compound	theory	remark	result
glassy PbO-SiO2 (molar ratio 49.3:50.7)	r2SCAN+rVV10	a learned potential made the glass; this method failed its lab check; its conductivities tend to be low	AF thermal conductivity at 100 K 0.249 W m-1 K-1; AF thermal conductivity at 150 K 0.316 W m-1 K-1; AF thermal conductivity at 200 K 0.363 W m-1 K-1; AF thermal conductivity at 250 K 0.397 W m-1 K-1; AF thermal conductivity at 400 K 0.459 W m-1 K-1; AF thermal conductivity at 500 K 0.481 W m-1 K-1
glassy Zn0.69Ga0.19Sn0.12Ox	r2SCAN+rVV10	a learned potential made the glass; this method failed its lab check; its conductivities tend to be low	AF thermal conductivity at 600 K 0.882 W m-1 K-1
glassy S0.37As0.34Ge0.29	r2SCAN+rVV10	a learned potential made the glass; this method failed its lab check; its conductivities tend to be low	AF thermal conductivity at 600 K 0.198 W m-1 K-1
amorphous Ta51Ti28Al16Nb5 oxide	r2SCAN+rVV10	a learned potential made the glass; this method failed its lab check; its conductivities tend to be low	AF thermal conductivity at 100 K 0.379 W m-1 K-1; AF thermal conductivity at 150 K 0.531 W m-1 K-1; AF thermal conductivity at 200 K 0.643 W m-1 K-1; AF thermal conductivity at 250 K 0.726 W m-1 K-1; AF thermal conductivity at 400 K 0.871 W m-1 K-1; AF thermal conductivity at 500 K 0.919 W m-1 K-1
glassy silicon aluminum strontium oxynitride (Si0.58Al0.33Sr0.09O1.122N0.415)	r2SCAN+rVV10	a learned potential made the glass; this method failed its lab check; its conductivities tend to be low	AF thermal conductivity at 600 K 1.27 W m-1 K-1
amorphous Ta59Al18Zr18Ba5 oxide	r2SCAN+rVV10	a learned potential made the glass; this method failed its lab check; its conductivities tend to be low	AF thermal conductivity at 100 K 0.366 W m-1 K-1; AF thermal conductivity at 150 K 0.501 W m-1 K-1; AF thermal conductivity at 200 K 0.600 W m-1 K-1; AF thermal conductivity at 250 K 0.673 W m-1 K-1; AF thermal conductivity at 400 K 0.800 W m-1 K-1; AF thermal conductivity at 500 K 0.843 W m-1 K-1
glassy Ta0.54Ti0.36Bi0.1Ox	r2SCAN+rVV10	a learned potential made the glass; this method failed its lab check; its conductivities tend to be low	AF thermal conductivity at 600 K 0.921 W m-1 K-1
glassy Te0.53Ge0.26P0.14Si0.07	r2SCAN+rVV10	a learned potential made the glass; this method failed its lab check; its conductivities tend to be low	AF thermal conductivity at 600 K 0.135 W m-1 K-1